DFT results

K₂Po₅ (space group No. 12) by r2SCAN+rVV10 → unscreened free-electron (Drude) plasma energy 1.92 eV, minimum Drude plasma frequency over polarization directions 0.73 eV, first (lowest) plasmon energy 12.06 eV, solar-weighted absorptance of an optically thick sample 52 %, luminous transmittance T_lum for a 10 nm thin film 29 %, energy width ΔE of the hyperbolic window 0.40 eV
CdHgTe₂ (space group No. 8), at 300 K by r2SCAN+rVV10 → κ_ph ∥ a 0.56 W/m·K, κ_L,b 0.67 W/m·K, lattice part of the thermal conductivity along c 0.55 W/m·K
Al₂Zn₂Y (space group No. 139) by r²SCAN → formation energy per atom -0.47 eV per atom
K4BaV6O18 (space group R3c) by r²SCAN → energy above the hull (EAH) 4 meV atom⁻¹, cohesive energy 5.55 eV per atom, mass density 2.95 g/cm3
YF₃ (space group No. 176) by r²SCAN → energy above the hull (EAH) 18 meV atom⁻¹, cohesive energy 6.16 eV per atom, mass density 4.54 g/cm3 [experiment: YF3 (Pnma): cohesive energy 6.14 eV per atom (heats of formation), density 5.069 g/cm³]
NiTiMg (space group No. 129) by r²SCAN → shear modulus μ 43.1 GPa, Young's modulus 110 GPa, Poisson's coefficient ν 0.27, mass density 4.62 g/cm3, bulk modulus B 78.5 GPa, universal elastic anisotropy (A_U) 0.99
2H-AgFeO2 (space group P63/mmc), at 300 K by r2SCAN+U → upper cut-off frequency enclosing 50% of the integrated spectral thermal conductivity κ(ω) 88 cm^-1, upper cut-off frequency enclosing 90% of the integrated spectral thermal conductivity κ(ω) 227 cm^-1
high-temperature clinoenstatite (MgSiO₃) (space group No. 15), substitutional Co impurity at the Mg site, site 4e at 0 0.1 0.25 by HSE06 → trap level E_t − E_v (+1/0) 1.37 eV, trap depth E_c − E_t (+1/0) 5.21 eV, trap level E_t − E_v (0/−1) 5.98 eV, trap depth E_c − E_t (0/−1) 0.60 eV